Calculated properties

SrNb$_{10}$SiO$_{19}$ (space group P6$_3$) was studied in DFT-r2SCAN, where its electrons per atom (filled shells, Nb 4d) equals 3.1, its band centre from the valence band top (filled shells, Nb 4d) equals -3.75 eV, its electrons per atom (filled shells, Si 3p) equals 0.8, its band centre from the valence band top (filled shells, Si 3p) equals -7.66 eV, its electrons per atom (filled shells, O 2p) equals 4.9 and its band centre from the valence band top (filled shells, O 2p) equals -5.33 eV. Within r²SCAN+rVV10, TeSe (space group P1) (at 600 K) is found to have a median speed (heat carriers along the best direction) of 1.6 km/s and a median lifetime (heat carriers along the best direction) of 6.4 ps. In3PAsSb (space group Imm2) was studied in DFT-PBEsol, where its elastic Debye temperature equals 232.1 K. Gd8Si4O19 (space group P1) was studied in DFT-r2SCAN (remark: the magnetic order is undecided), where its magnetisation equals 0.00 T. Nb$_2$VAu$_2$ (space group I4/mmm) was studied in DFT-r2SCAN, where its density of states within about 0.2 eV of the Fermi level equals 0.733 states/eV per atom. HfTi$_2$AlN (space group P4/mmm) was studied in DFT-r2SCAN, where its permittivity at 633 nm (ε1) equals 12 and its permittivity at 633 nm (ε2) equals 18. Sn$_\text{In}$ (site 5 of 5) in In$_5$GaNAs$_5$ (space group P1) (1 in 10) was studied in DFT-HSE06, where its theoretical gap between filled and empty levels equals 0.000 eV. Within HSE06 with spin–orbit coupling, conduction-band electrons in K$_5$CuSb$_2$ (space group R-3m) is found to have a highest power factor over relaxation time (300 K) of 10 ×10¹⁰ W/(m K² s), a highest power factor over relaxation time (600 K) of 29 ×10¹⁰ W/(m K² s) and a highest power factor over relaxation time (900 K) of 43 ×10¹⁰ W/(m K² s). A neutral Pt-on-Pd antisite (5-fold site) in Ca2PtPd3Si4 (space group P-4m2) (40-atom cell) was studied in SCAN+rVV10, where its density of states within about 0.4 eV of the Fermi level equals 0.428 states/eV per atom. rhodium/AlGaAs$_2$(110) was studied in DFT-r2SCAN, where its interface energy equals -0.101 J/m². the (11-20) Al$_5$P$_2$AsSb$_2$ surface (space group R3m) (6.1 Å film) was studied in DFT-r2SCAN, where its surface electron affinity equals 4.95 eV. Within DFT-r2SCAN, Sr2MgZn4Ge3 (space group P-4m2) is found to have an interband ε2 (0.5 eV) of 17, an interband ε2 (0.75 eV) of 14, an interband ε2 (1 eV) of 20, an interband ε2 (1.25 eV) of 15, an interband ε2 (1.5 eV) of 20 and an interband ε2 (2 eV) of 22.